DFT results

Formula, Space group, Theory, Result
Ga4Mg2La3, "C2/m, no. 12", r2SCAN, volume of the unit cell (18 atoms) 454.9 Å³
Pt6ZrSi4, "P-6m2, no. 187", HSE06, volume of the unit cell (Z = 1) 166.5 Å³
TiZr3Se8, "Pmm2, no. 25", LDA, volume of the unit cell (12 atoms) 264.4 Å³
ZrBi3AuNa2S8, "C2/m, no. 12", PET-OMat-S (machine-learned potential), volume of the unit cell (30 atoms) 761.6 Å³
fcc elemental silver, -, PBE, volume of the unit cell 71.30 Å³; number of atoms in the cell 4
Zn7Mg2, "R-3m, no. 166", r2SCAN, volume of the unit cell (hexagonal axes) 859.7 Å³; number of atoms in the cell 54
NbTaLi2O6, "Imm2, no. 44", r2SCAN, volume of the unit cell 247.7 Å³; number of formula units Z 2
YNi4CuSi3, Cmcm, r2SCAN, volume of the unit cell 483.1 Å³; number of formula units Z 4
HfIrPd, Cmcm, r2SCAN+rVV10, volume of the unit cell 200.2 Å³; number of formula units Z 4; volume per atom 16.68 Å³
RuIr2Si6, P-3m1, MACE-MPA-0 (machine-learned potential), volume of the unit cell 140.1 Å³; number of atoms in the cell 9; volume per atom 15.57 Å³
AuIr2ScB2, "Cmmm, no. 65", r2SCAN+D3(BJ)-ATM, volume of the unit cell 162.3 Å³; number of formula units Z 2
Pt2Si3, "P63/mmc, no. 194", AM05, volume of the unit cell 156.9 Å³; number of atoms in the cell 10
RhLaMgSi2, "F222, no. 22", r2SCAN+SOC, volume of the unit cell (20 atoms) 377.1 Å³; volume per atom 18.86 Å³
CaLiN, "P42/mmc, no. 131", r2SCAN+rVV10, volume of the unit cell (6 atoms) 92.03 Å³
Sr2MnAs2, Cmc21, r2SCAN+rVV10, volume of the unit cell (Z = 4) 550.4 Å³
SnSi4CGe4, Imm2, GFN1-xTB (tight binding), volume of the unit cell 416.3 Å³; number of atoms in the cell 20
Os4LaCsSi4, "P4/mmm, no. 123", PBEsol, volume of the unit cell 206.5 Å³; number of formula units Z 1
RbNbSBr4, C2, HSE06+D3, volume of the unit cell (14 atoms) 416.1 Å³
CaMgSi3, Pmn21, PET-MAD-S 1.6 (machine-learned potential), volume of the unit cell 226.5 Å³; number of atoms in the cell 10
platinum, "Fm-3m, no. 225", PBEsol, volume of the unit cell 60.19 Å³; number of atoms in the cell 4
LiB2C2, "P-3m1, no. 164", r2SCAN, volume of the unit cell (5 atoms) 42.45 Å³
Ga2PbTe4, "Cccm, no. 66", PET-OMat-S (machine-learned potential), volume of the unit cell (Z = 4) 931.4 Å³
AlBa3O, "Pm-3m, no. 221", r2SCAN, volume of the unit cell (Z = 1) 163.7 Å³
Mg2C, Fm-3m, PBEsol, volume of the unit cell (12 atoms) 159.6 Å³; volume per atom 13.30 Å³